Computed values

When Y2Pd2In (P4/mbm) (on the lattice of Np2Pd2In) is calculated with DFT (r2SCAN), the near-Fermi-level density of states (DOS, window half-width ≈ 0.2 eV) is 0.548 states/eV per atom. We ran r2SCAN+U+rVV10 on RbTl2VCl5 (Immm) and found that its TMF is 90 K, its Weiss constant θ is -91 K, its width of the magnon spectrum is 16 meV and its maximum spin-wave velocity is 11 km s⁻¹. When tetragonal PbS4Si (I-4, No. 82) is calculated with AM05 (remark: doubtful: it includes the strain energy of another functional's geometry), the ΔHf is -0.29 eV per atom. When cubic F6K2LuNa (Fm-3m, No. 225) is calculated with DFT (r2SCAN), the effective mass of electrons is 0.56 m0.